Calculated properties

| compound | symmetry | theory | result |
|---|---|---|---|
| BaSnS2 | Cc | r²SCAN+rVV10 | cell volume (Z = 4) 471.4 Å³; volume per atom 29.46 Å³ |
| Al | - | r2SCAN | cell volume 63.50 Å³; number of atoms in the cell 4 |
| rhombohedral Ti2IrGa3 | R-3m | PET-OMat-S (machine-learned potential) | cell volume (hexagonal axes) 280.1 Å³; number of atoms in the cell 18 |
| trigonal Ga2AlP3 | P3m1 | PBE | cell volume 125.7 Å³; number of atoms in the cell 6; volume per atom 20.95 Å³ |
| orthorhombic Pb2SnO4 | Pbam | r2SCAN | cell volume (28 atoms) 493.1 Å³ |
| orthorhombic Pd3Au3Sn2 | Pmm2 | PBEsol | cell volume (8 atoms) 135.5 Å³ |
| trigonal NbWCN | P3m1 | PBEsol | cell volume 84.67 Å³; number of atoms in the cell 8 |
| monoclinic Ag2Ga2TeS3 | C2 | r2SCAN | cell volume 376.7 Å³; number of formula units Z 2; volume per atom 23.54 Å³ |